| compound | space group | case | functional | remark | result |
|---|---|---|---|---|---|
| TiTaN₂ | P4/mmm, no. 123 | dilute Rh impurity | r2SCAN | it replaces Ta | heat of solution at saturation 2.04 eV; change of volume 1.5 Å³ per solute atom; solute moment 1.3 μB |
| Li₂BaMnV₂O₈ | P-3, no. 147 | - | r²SCAN+U | - | distance to the next valence band of its spin 0.00 eV |
| wurtzite boron arsenide | P6₃mc, no. 186 | at 300 K | r2SCAN | - | lattice thermal conductivity within one 100 nm grain (a) 100 W/(m K); lattice thermal conductivity within one 100 nm grain (b) 100 W/(m K); lattice thermal conductivity within one 100 nm grain (c) 94 W/(m K) |
| Al₂NP | P3m1, no. 156 | - | BEEF-vdW | - | formation energy -0.71 eV per atom |